Simulation summary

Q: What does VASP (PBE) and PyCCE give for NV⁻ in diamond with cap Ge+Ge and back Ge at (+2, +2, −2)% strain, 0.57% ¹³C?
A: The nuclear memories per centre is 0.167, the Ramsey time T2* is 4.14 µs and the Hahn-echo time T2 is 1.70 ms.